DFT results

When YFeGeSi (Cmcm) is calculated with r²SCAN, the net spin moment is 0.00 Bohr magnetons per atom.
When Y₂CBr₂ (R3̄m) is calculated with HSE06+D3, the net spin moment is 0.00 Bohr magnetons per atom.
When Y₂NiGe₂ (Immm) is calculated with PBEsol, the net spin moment is 0.00 Bohr magnetons per atom.
When ZrPtAu (Cmcm) is calculated with r²SCAN, the net spin moment is 0.00 Bohr magnetons per atom.